optB88-vdW gives PbSnCl6 (space group #5) a unit-cell volume (Z = 2) of 489.8 Å³. DFT (r2SCAN) gives ZrGe2 (space group P6/mmm) a unit-cell volume (Z = 1) of 56.99 Å³. r²SCAN+rVV10 predicts that LaCuSb2 (space group #129) has a conventional cell volume of 198.0 Å³ and a number of formula units Z of 2. DFT (r2SCAN) predicts that Tl2CdPdCl6 (space group #139) has a cell volume V (20 atoms) of 543.6 Å³. MACE-MPA-0 (machine-learned potential) gives InAg7O4 (space group C2/m) a conventional cell volume (24 atoms) of 456.5 Å³. DFT (r2SCAN) gives Pd3Al (space group Pm-3m) a cell volume V (Z = 1) of 58.17 Å³ and a volume per atom of 14.54 Å³. DFT (r2SCAN) gives In6P3SbAs2 (space group #8) a conventional cell volume (24 atoms) of 674.4 Å³ and a volume per atom of 28.10 Å³. hybrid DFT (HSE06) predicts that K2CuSb (space group Cmcm) has a unit cell volume of 528.4 Å³ and a number of formula units Z of 4. PET-OMAD-S (machine-learned potential) predicts that ordered Cd0.2Zn0.8S (space group #160) has a cell volume V (hexagonal axes) of 607.7 Å³ and a number of atoms in the cell of 30. r²SCAN+U predicts that NaFe2F6 (space group #3) has a unit-cell volume of 224.3 Å³, a number of formula units Z of 2 and a volume per atom of 12.46 Å³. DFT (PBEsol) predicts that La2Ni2Au (space group #65) has a unit-cell volume (10 atoms) of 205.7 Å³. DFT (PBEsol) gives KTlS (space group #11) a unit-cell volume of 183.6 Å³ and a number of atoms in the cell of 6. MACE-MPA-0 (machine-learned potential) predicts that KNbS3 (space group #160) has a unit cell volume (hexagonal axes) of 364.6 Å³ and a number of formula units Z of 3. DFT (r2SCAN) predicts that FeZn (space group P4/nmm) has a cell volume V of 51.16 Å³ and a number of atoms in the cell of 4. WC predicts that antifluorite Li2S (space group Fm-3m) has a conventional cell volume (12 atoms) of 187.0 Å³ and a volume per atom of 15.59 Å³. r²SCAN+rVV10 predicts that Rb2ThSe3 (space group C2/m) has a volume of the conventional unit cell (Z = 4) of 823.7 Å³ and a volume per atom of 34.32 Å³. DFT (r2SCAN) gives Sc2Zr2C2NHF (space group #160) a volume of the unit cell (hexagonal axes, Z = 3) of 322.6 Å³. BLYP predicts that tetragonal Cr5Si3 has a unit cell volume of 391.4 Å³ and a number of atoms in the cell of 32. DFT (r2SCAN) gives NiPt2Cu (space group I4/mmm) a volume of the conventional unit cell (8 atoms) of 106.4 Å³. GFN1-xTB (tight binding) predicts that AlGa3PAs2Sb (space group P1) has a unit cell volume of 192.7 Å³ and a number of formula units Z of 1. DFT (r2SCAN) gives CaZn2Sb2 (space group P-3m1) a unit cell volume of 127.8 Å³ and a number of formula units Z of 1. DFT (r2SCAN) predicts that ordered RuGe0.2Si0.8 (space group #123) has a unit-cell volume (10 atoms) of 126.1 Å³. EAM (force field) gives FeNi2 (space group #47) a unit-cell volume of 62.71 Å³ and a number of atoms in the cell of 6. r²SCANh gives SrMg3Zn12Se16 (space group I-4m2) a cell volume V of 1555 Å³, a number of atoms in the cell of 64 and a volume per atom of 24.29 Å³.